| compound | space group | theory | remark | result |
|---|---|---|---|---|
| Mg2InAl | #47 | r²SCAN | - | unit cell volume (4 atoms) 82.92 Å³ |
| La2Ru3Si5 | #72 | r²SCAN | - | unit cell volume 696.8 Å³; number of atoms in the cell 40 |
| FrCdI3 | Pm-3m | PET-MAD-S 1.6 (machine-learned potential) | - | unit cell volume (5 atoms) 213.7 Å³; volume per atom 42.73 Å³ |
| ScLuO3 | #148 | r²SCAN | - | unit cell volume (hexagonal axes) 384.3 Å³; number of atoms in the cell 30 |
| VNbMo4 | #164 | r2SCAN+rVV10 | - | unit cell volume 92.70 Å³; number of formula units Z 1; volume per atom 15.45 Å³ |
| HfZr2PtSe8 | #10 | LDA | - | unit cell volume 272.3 Å³; number of formula units Z 1 |
| GeSi11 | Pmm2 | MACE-MPA-0 (machine-learned potential) | - | unit cell volume 247.8 Å³; number of atoms in the cell 12 |
| Nb4CrGe | #124 | PBE | - | unit cell volume 206.0 Å³; number of formula units Z 2; volume per atom 17.17 Å³ |
| CaVO2 | R-3m | CHGNet 0.3.0 (machine-learned potential) | not the ground state | unit cell volume (hexagonal axes) 149.3 Å³; number of formula units Z 3 |
| YSc4AlN6 | #12 | r²SCAN | - | unit cell volume (Z = 2) 277.3 Å³ |
| CaMg14W | P-6m2 | PET-OMAD-S (machine-learned potential) | - | unit cell volume 352.4 Å³; number of formula units Z 1 |
| SnPbO2 | #8 | LDA | doubtful | unit cell volume (Z = 4) 275.6 Å³ |
| BeZnSi2Bi4 | #82 | N12 | - | unit cell volume (Z = 2) 459.5 Å³; volume per atom 28.72 Å³ |
| RbCuHfS3 | Cmcm | r²SCAN | - | unit cell volume 537.4 Å³; number of atoms in the cell 24; volume per atom 22.39 Å³ |
| MnF3 | Fmmm | r2SCAN+U | - | unit cell volume 973.4 Å³; number of atoms in the cell 64; volume per atom 15.21 Å³ |
| A15 Mo3Si | - | MACE-MPA-0 (machine-learned potential) | - | unit cell volume (Z = 2) 119.5 Å³ |
| CsMgSc23Hf6Se32S16 | #10 | r2SCAN+rVV10 | - | unit cell volume 2056 Å³; number of atoms in the cell 79 |
| RbNiSbF6 | #143 | CHGNet 0.3.0 (machine-learned potential) | - | unit cell volume (9 atoms) 169.9 Å³ |
| MgGe2Zn2O5 | #160 | r²SCAN | - | unit cell volume (hexagonal axes, 30 atoms) 414.9 Å³ |
| TaTiC2 | #166 | PBE | - | unit cell volume (hexagonal axes, Z = 3) 128.8 Å³; volume per atom 10.73 Å³ |
| IrAuCu4 | #47 | vdW-DF3-opt1 | - | unit cell volume 77.79 Å³; number of formula units Z 1; volume per atom 12.97 Å³ |
| Rh8Au | #139 | r²SCAN | - | unit cell volume 255.3 Å³; number of formula units Z 2 |
| rock-salt CaS | #225 | PBE | - | unit cell volume (Z = 4) 187.4 Å³ |
| Y8Ru4N3 | #99 | r2SCAN+rVV10 | - | unit cell volume 280.2 Å³; number of atoms in the cell 15; volume per atom 18.68 Å³ |
| CdHg2S3 | #8 | PBEsol+D3 | - | unit cell volume (24 atoms) 591.2 Å³; volume per atom 24.63 Å³ |
| Ti5WSb2 | #115 | LDA | - | unit cell volume 131.2 Å³; number of formula units Z 1 |
| Zr7Nb2N9 | #225 | r²SCAN | - | unit cell volume 2538 Å³; number of formula units Z 12; volume per atom 11.75 Å³ |
| AmOCl | #129 | r²SCAN | - | unit cell volume (6 atoms) 108.8 Å³ |
| Zr2TaNbGe2 | #71 | r2SCAN+SOC | - | unit cell volume (12 atoms) 223.5 Å³; volume per atom 18.63 Å³ |
| Sr6Ca7H26 | #12 | r²SCAN | - | unit cell volume 1168 Å³; number of atoms in the cell 78 |
| CuCPS | #8 | PBEsol | - | unit cell volume (Z = 8) 576.6 Å³ |
| SrCu9Ge4 | #140 | r²SCAN | - | unit cell volume 801.9 Å³; number of formula units Z 4 |